Computed values

[DFT-r2SCAN] AlWV6 (space group Pm-3): N(EF) with SOC = 0.94 per eV per atom, cohesive energy with SOC = 4.96 eV/atom